Simulation summary

According to DFT-r2SCAN, Hg₃S₂F₂ (#199) has a unit cell volume (Z = 4) of 547.7 Å³.
According to r2SCAN-L, CsO₄I (#216) has a conventional cell volume (24 atoms) of 586.6 Å³.
According to PET-OMAD-S (machine-learned potential), Sc₂S₃ (#70) has a unit cell volume of 1642 Å³ and a number of formula units Z of 16.
According to PET-OMAD-S (machine-learned potential), HfZrO₄ (#11) has a unit cell volume of 138.0 Å³ and a number of atoms in the cell of 12.
At the DFT-r2SCAN level, Sr₂PdPtBi₂ (#7) shows a unit-cell volume (Z = 2) of 344.3 Å³.
According to DFT-r2SCAN, elpasolite K₂NaCoF₆ has a unit cell volume of 532.4 Å³ and a number of atoms in the cell of 40.
According to DFT-r2SCAN, Rh2CuSi (Fm-3m) has a volume of the conventional unit cell (Z = 4) of 199.0 Å³.
According to DFT (LDA), Mg₃Cu₂Ag₃ (#21) has a volume of the conventional unit cell of 245.2 Å³ and a number of atoms in the cell of 16.